* AuBa2Ga4Pt3 in P-4m2: r2SCAN electric field gradient Vzz at Ba 0.72 ×10²¹ V/m², Ba quadrupolar coupling constant CQ (absolute value) 4.11 MHz, highest Ba NQR frequency 2.08 MHz
* CeCl6NaTl in P-31c: r²SCAN+rVV10 electric field gradient Vzz at Na 0.082 ×10²¹ V/m², asymmetry parameter of the electric field gradient at Na 0.00, Na quadrupolar coupling constant CQ (absolute value) 0.207 MHz, highest Na NQR frequency 0.103 MHz, electric field gradient Vzz at Tl 1.16 ×10²¹ V/m², asymmetry parameter of the electric field gradient at Tl 0.00
* AsLa6P2Te3 in C2/m: r²SCAN+rVV10 electric field gradient Vzz at As 1.20 ×10²¹ V/m², asymmetry parameter of the electric field gradient at As 0.18, As quadrupolar coupling constant CQ (absolute value) 9.05 MHz, highest As NQR frequency 4.55 MHz, electric field gradient Vzz at P 0.39 ×10²¹ V/m², asymmetry parameter of the electric field gradient at P 0.34
* Ba2CdO6Po in Fm-3m: r2SCAN electric field gradient Vzz at Ba 0.00 ×10²¹ V/m², electric field gradient Vzz at Cd 0.00 ×10²¹ V/m², electric field gradient Vzz at Po 0.00 ×10²¹ V/m², electric field gradient Vzz at O 12.6 ×10²¹ V/m², asymmetry parameter of the electric field gradient at O 0.00, O quadrupolar coupling constant CQ (absolute value) 7.80 MHz
* NiRhTa6 in Pm-3: r2SCAN electric field gradient Vzz at Ta 22.1 ×10²¹ V/m², asymmetry parameter of the electric field gradient at Ta 0.43, Ta quadrupolar coupling constant CQ (absolute value) 1697 MHz, highest Ta NQR frequency 357 MHz, electric field gradient Vzz at Ni 0.00 ×10²¹ V/m², electric field gradient Vzz at Rh 0.00 ×10²¹ V/m²
* Ag3RbTe2 in C2/m: r²SCAN+rVV10 electric field gradient Vzz at Rb -1.33 ×10²¹ V/m², asymmetry parameter of the electric field gradient at Rb 0.14, Rb quadrupolar coupling constant CQ (absolute value) 4.31 MHz, highest Rb NQR frequency 2.16 MHz
* Ni8GeAs2 in C2/m: r2SCAN electric field gradient Vzz at Ge -6.38 ×10²¹ V/m², asymmetry parameter of the electric field gradient at Ge 0.48, Ge quadrupolar coupling constant CQ (absolute value) 30.3 MHz, highest Ge NQR frequency 4.95 MHz, electric field gradient Vzz at As -3.45 ×10²¹ V/m², asymmetry parameter of the electric field gradient at As 0.84
* C10H28Cl2N2O2S2 in P-1: r²SCAN+rVV10 electric field gradient Vzz at Cl 2.72 ×10²¹ V/m², asymmetry parameter of the electric field gradient at Cl 0.45, Cl quadrupolar coupling constant CQ (absolute value) 5.37 MHz, highest Cl NQR frequency 2.77 MHz